Simulation summary

We ran r²SCAN+D4 on PtRhTe3 (space group R-3m) and found that its magnetic moment is 0.00 μB per formula unit.

We ran r2SCAN meta-GGA on Ca2O4Pd (space group Pbam) and found that its magnetic moment is 0.00 μB/formula unit.

When Ba2F2O2 (space group C2/m) is calculated with r²SCAN+rVV10, the total spin moment is 0.00 μB per formula unit.

We ran r2SCAN meta-GGA on zabuyelite (dilithium carbonate) (space group C2/c) and found that its net moment is 0.00 μB/formula unit.